{"formula": "InCo2Mg2", "sg": "P4/mbm", "xc": "r2SCAN meta-GGA", "total magnetic moment [μB per formula unit]": 0.00}
{"formula": "Cu12Sb4S13", "sg": "I-43m", "xc": "r2SCAN+D4", "total magnetic moment [μB per formula unit]": 1.96}